Computed values

| Crystal | Space group | Theory | Remark | Result |
|---|---|---|---|---|
| trigonal Cd2SSe | P3m1, no. 156 | PBEsol | - | cell volume V 105.9 Å³; number of formula units Z 1 |
| tetragonal Cu9RhPt2 | P4/mmm, no. 123 | MACE-MPA-0 (machine-learned potential) | - | unit-cell volume (12 atoms) 154.7 Å³ |
| cubic LiNa3F4 | Pm-3m, no. 221 | PET-MAD-S 1.6 (machine-learned potential) | - | cell volume V 90.91 Å³; number of formula units Z 1 |
| monoclinic AgScBaSe3 | P2_1/m, no. 11 | PBEsol | - | unit-cell volume 299.2 Å³; number of formula units Z 2 |
| LiP3O8 | C2/m | AM05 | doubtful: it relaxed to a cell whose proportions differ from the given one's by over 8% | volume of the conventional unit cell (Z = 2) 293.6 Å³ |
| trigonal Al10WTa | P312, no. 149 | r2SCAN | - | unit cell volume 186.0 Å³; number of atoms in the cell 12; volume per atom 15.50 Å³ |
| FeAl6 | Cmcm | MACE-MPA-0 (machine-learned potential) | - | unit cell volume 415.6 Å³; number of formula units Z 4; volume per atom 14.84 Å³ |
| CaAg2Sn | P4/mmm | HSE06 | - | unit cell volume 91.03 Å³; number of formula units Z 1; volume per atom 22.76 Å³ |
| K4MnGa3O8(OH)4 | P-4 | r2SCAN | - | volume of the unit cell (24 atoms) 337.0 Å³ |
| tetragonal Ru3Al2Ti | P4/mmm, no. 123 | PBE | - | conventional cell volume (6 atoms) 83.52 Å³ |
| orthorhombic Sn3PbSe3S | Amm2, no. 38 | LAK | doubtful: it relaxed to a cell whose proportions differ from the given one's by over 8% | cell volume V 494.7 Å³; number of atoms in the cell 16 |
| triclinic Zr3O3N2 | P-1, no. 2 | r2SCAN | - | volume of the unit cell 227.5 Å³; number of atoms in the cell 16; volume per atom 14.22 Å³ |